First-principles data

crystal; space group; theory; result
Ti2Te3; P-1, No. 2; r2SCAN+rVV10; density of states at the Fermi level with spin-orbit coupling 0.34 per eV per atom
PtNb2Se6; C2/m, No. 12; r2SCAN+rVV10; density of states at the Fermi level with spin-orbit coupling 0.17 per eV per atom
Sn4AuNi3La2; P-4m2, No. 115; r²SCAN; density of states at the Fermi level with spin-orbit coupling 0.49 per eV per atom
Hf6IrAl2; P-62m; r²SCAN; "density of states at the Fermi level with spin-orbit coupling 0.88 per eV per atom; cohesive energy Ec including the spin-orbit interaction 6.02 eV atom⁻¹"
Ca3MnTa3N8; R-3m; r²SCAN; "density of states at the Fermi level with spin-orbit coupling 0.17 per eV per atom; cohesive energy Ec including the spin-orbit interaction 5.94 eV atom⁻¹"
Hg3Yb; P63/mmc, No. 194; r²SCAN; density of states at the Fermi level with spin-orbit coupling 0.83 per eV per atom
LaIn6Bi; Cmmm; r²SCAN; density of states at the Fermi level with spin-orbit coupling 0.50 per eV per atom
RuHfB4; Cmmm, No. 65; r²SCAN; "density of states at the Fermi level with spin-orbit coupling 0.23 per eV per atom; cohesive energy Ec including the spin-orbit interaction 6.76 eV atom⁻¹"
Pd15Sn4Te; P4/mmm; r²SCAN; density of states at the Fermi level with spin-orbit coupling 0.27 per eV per atom
PdLa4Te3; Cmmm, No. 65; r2SCAN+rVV10; density of states at the Fermi level with spin-orbit coupling 0.64 per eV per atom
GaIrSc2; Fm-3m, No. 225; r²SCAN; density of states at the Fermi level with spin-orbit coupling 0.42 per eV per atom
ordered Ba0.5Ca0.5Pt2; F-43m, No. 216; r²SCAN; density of states at the Fermi level with spin-orbit coupling 0.71 per eV per atom